Q: What does r2SCAN+rVV10 with HSE06 band edges give for In-site Er in ZB indium monophosphide (in the growth environment that most promotes this defect)?
A: The charge-state 0 formation energy (EF at the VB maximum) is 1.65 eV.